Computed values

Task: estimate the PBEsol result for Am (I4/mmm).
Answer: cell parameter a 3.404 angstrom and c 4.234 angstrom